{"compound": "La2PdS3", "space_group": "C2/c", "method": "HSE06+SOC", "Seebeck coefficient S of the undoped material in its most conductive direction at 900 K [μV/K]": -280, "Seebeck coefficient S of the undoped material at 900 K along the axis of second-highest conductivity [μV/K]": -840, "Seebeck coefficient S of the undoped material at 900 K along the principal axis of lowest conductivity [μV/K]": -486}
{"compound": "ordered Cd₀.₈Zn₀.₂O", "space_group": "R3m, no. 160", "method": "r2SCAN+SOC", "remark": "The undoped crystal's own electrons and holes change the coefficient by 10 μV/K or more up to 10¹⁹ per cm³ at 300 K, up to 10²⁰ at 600 K and up to 10²⁰ at 900 K, and the second set's often at heavier doping and lower temperature too. Those values, of which some even have their sign reversed, hang on the gap, and on giving electrons and holes the same relaxation time. r2SCAN usually makes a gap too narrow", "Seebeck coefficient at zero doping and T = 300 K [μV/K]": -173, "Seebeck coefficient at zero doping and T = 600 K [μV/K]": -121, "Seebeck coefficient at zero doping and T = 900 K [μV/K]": -107}
{"compound": "Zr₃Pd₄Bi₂Sb₂", "space_group": "I4̄2m, no. 121", "method": "HSE06+SOC", "Seebeck coefficient Sa of the undoped material at 600 K [μV/K]": -5, "Seebeck coefficient Sa of the undoped material at 900 K [μV/K]": -40, "intrinsic Seebeck coefficient along the c axis at 600 K [μV/K]": -243, "intrinsic Seebeck coefficient along the c axis at 900 K [μV/K]": -200}
{"compound": "YAg₃Se₃", "space_group": "R3̄, no. 148", "method": "r2SCAN+SOC", "remark": "The undoped crystal's own electrons and holes change the coefficient by 10 μV/K or more up to 10¹⁸ per cm³ at 900 K, and the second set's often at heavier doping and lower temperature too. Those values hang on the gap, and on giving electrons and holes the same relaxation time. r2SCAN usually makes a gap too narrow. HSE06 gives these bands a gap of 1.49 eV", "Seebeck coefficient Sa of the undoped material at 600 K [μV/K]": -593, "Seebeck coefficient Sa of the undoped material at 900 K [μV/K]": -402, "intrinsic Seebeck coefficient along the c axis at 600 K [μV/K]": -579, "intrinsic Seebeck coefficient along the c axis at 900 K [μV/K]": -403}